Crystal & Symmetry & Case & Method & Remark & Result \\
\hline
F$\bar{4}$3m BAs(110) on a P3$_2$21 SiO$_2$(01$\bar{1}$1) substrate & - & - & r2SCAN+rVV10 & - & ideal work of separation 0.82 J m-2; minimum interfacial distance 1.37 Å; interface dipole (ID) -0.04 eV \\
RbBePuSe3 & P21/m & - & r2SCAN+rVV10 shifted to the HSE06 gap & - & long-wavelength refractive index 2.20; electronic contribution to the dielectric constant 4.84; refractive index at 589 nm 2.47; zero-frequency electronic birefringence Δn(0) 0.253; birefringence at 589 nm 0.587; direct absorption onset at α = 1 μm⁻¹ 2.12 eV \\
Ga$_4$NAs$_2$P & R3m & - & DFT-r2SCAN & - & wavenumber of the lowest-lying optical phonon at the Brillouin zone centre (negative if imaginary) 54.49 cm⁻¹ \\
MgPdPtAl & F$\bar{4}$3m & - & DFT-r2SCAN & - & bare conduction-electron plasma energy E$_p$ 7.86 eV; lowest bulk plasmon energy 16.84 eV; plasmonic quality factor −ε$_1$/ε$_2$ at 633 nm 1.6; solar absorptivity of the opaque material 25 %; daylight transmittance of a 10 nm film 53 %; absorptive part ε$_2$ of the interband dielectric function averaged from 800 to 2500 nm 14 \\
C$_8$O$_4$S$_2$ & Pca2$_1$ & - & revPBE0+SOC & - & theoretical bandgap energy 3.05 eV \\
C15 Laves phase BaPd$_2$ & - & - & DFT-r2SCAN & - & ħΩ_p 2.0 eV; Fermi velocity v$_F$ (rms) 0.40 ×10⁶ m/s; DOS at E$_F$ summed over both spin channels 0.20 per eV per atom; dimensionless electron–phonon coupling (EPC) strength λ 0.13; transport e-ph coupling strength (λ$_{tr}$) 0.13; phonon energy at which the cumulative transport electron-phonon coupling reaches half its total 8.9 meV \\
F$\bar{4}$3m CdS(110)/P$\bar{4}$m2 InGaP$_2$(100) [zincblende (110)] interface & - & - & r2SCAN+rVV10 with dielectric-dependent hybrid r2SCAN band edges & not checked against measurements & valence band lineup (film measured from the substrate) -1.27 eV; conduction band lineup (film measured from the substrate) -0.56 eV \\
CrIn₂O₈Te & #65 & temperature: 600 K & DFT-r2SCAN & - & cutoff frequency for 50% of the phonon heat transport 87 cm⁻¹; cutoff frequency for 90% of the phonon heat transport 233 cm⁻¹ \\
NaCrF$_4$ & P2$_1$/c & - & r2SCAN+U & without LO-TO splitting & maximum zone-center phonon frequency (no LO-TO splitting) 629 cm⁻¹ \\
BaSrAuAs & F$\bar{4}$3m & - & DFT (LDA) & - & wavenumber of the lowest-lying optical phonon at the Brillouin zone centre (negative if imaginary) 73.79 cm⁻¹ \\
ZnSe/Hg0.375Zn0.5Cd0.125S on GaAs(001) & - & - & HSE06 with spin–orbit coupling & - & conduction band lineup (second layer measured from the first layer) -0.899 eV; valence band lineup (first layer measured from the second layer) 0.354 eV; theoretical E$_g$(first layer) 2.318 eV; theoretical E$_g$(second layer) 1.774 eV \\
Mg2NiCu & Fm-3m & - & revTPSS & - & formation energy -0.03 eV/atom \\
Ta$_2$HfSi$_3$C$_6$ & P3m1 & - & MACE-MPA-0 (machine-learned potential) & - & wavenumber of the lowest-lying optical phonon at the Brillouin zone centre (negative if imaginary) 36.70 cm⁻¹ \\
Ta$_5$VCr$_2$ & I4/mmm & - & DFT-r2SCAN & - & incompressibility 209 GPa \\
RbLiBi$_2$Se$_4$ & Cmcm & - & r2SCAN+rVV10 & - & cell volume per atom 28.2 Å³/atom \\
In$_4$AlSb$_3$P$_2$ & Cm & - & r2SCAN+D4 & - & cell volume per atom 29.6 Å³/atom \\
HfTi$_5$Pd$_6$ & Cmmm & - & DFT-r2SCAN & - & average volume of hafnium atoms by Bader partitioning 13.9 Å3; average volume of titanium atoms by Bader partitioning 10.9 Å3; average volume of palladium atoms by Bader partitioning 20.3 Å3 \\
Pd$_4$Au$_3$Zn$_2$ & C2/m & - & DFT-r2SCAN & - & incompressibility 160 GPa \\
α-Al$_2$O$_3$ & - & $\mathrm{V_{O}}$–$\mathrm{V_{O}}$ complex & DFT-HSE06 & - & transition level ε(+4/+2) measured from the VBM 2.97 eV; transition level ε(+4/+2) measured down from the CBM 5.14 eV; transition level ε(+2/+1) measured from the VBM 3.75 eV; transition level ε(+2/+1) measured down from the CBM 4.36 eV; transition level ε(+1/0) measured from the VBM 4.31 eV; transition level ε(+1/0) measured down from the CBM 3.79 eV \\
Ta$_3$NbB(131) surface & Cmcm & - & r2SCAN+rVV10 & - & vacuum work function 4.35 eV \\
LaBiCu$_2$O$_2$Te$_2$ & P4mm & - & MACE-MPA-0 (machine-learned potential) & - & formation energy -1.28 eV/atom \\
PdIn6Ge2 & P-62m & - & DFT-r2SCAN & - & In–Ge nearest-neighbor distance 2.83 Å; Pd–In nearest-neighbor distance 2.84 Å \\
SnTe$_3$ & P4/nmm & - & r2SCAN+rVV10 & - & cell volume per atom 31.6 Å³/atom \\
Cu$_3$Mg$_2$TaO$_6$ & P6$_3$/mcm & - & DFT-r2SCAN & - & crystallographic density D$_x$ 6.07 g/cc; cohesive energy (E$_{coh}$) 5.45 eV/atom \\